At the r2SCAN+rVV10 level, IrPt2Al3 (Cmmm, no. 65) shows a unit cell volume of 168.1 Å³ and a number of formula units Z of 2.
According to AM05, Ti (Fm-3m, no. 225) has a unit cell volume of 66.99 Å³ and a number of atoms in the cell of 4.
At the PET-OMat-S (machine-learned potential) level, BaIn3Bi2 (C2/m, no. 12) shows a unit cell volume of 819.6 Å³, a number of atoms in the cell of 24 and a volume per atom of 34.15 Å³.
At the PET-OMAD-S (machine-learned potential) level, LaNi2Ge2 (I4/mmm, no. 139) shows a unit cell volume of 168.9 Å³, a number of atoms in the cell of 10 and a volume per atom of 16.89 Å³.